Calculated properties

At the r²SCAN+rVV10 level, the PbBi2S4(001)/tetragonal BaTiO3(100) interface shows an ideal work of separation of 1.10 J m⁻² and a minimum interfacial distance of 2.53 Å.